Calculated properties

Compound & Symmetry & Method & Remark & Magnetic moment per formula unit [μB] \\
\hline
Mn₂Ag₅Ga & Pbam, No. 55 & PBEsol & not the ground state & 7.91 \\